crystal, symmetry, functional, result
La₃Cu₂Ge₃, Cmcm, r2SCAN meta-GGA, magnetization M 0.0 μ_B/atom
Mg₅Ga₄, C2/m, r2SCAN meta-GGA, real part of the dielectric function at 633 nm -6.0; imaginary part of the dielectric constant at a wavelength of 633 nm 29